DFT results

crystal  symmetry  method  atomic volume [Å³ per atom]
MgZn2N2  P-3m1, #164  r²SCAN  10.9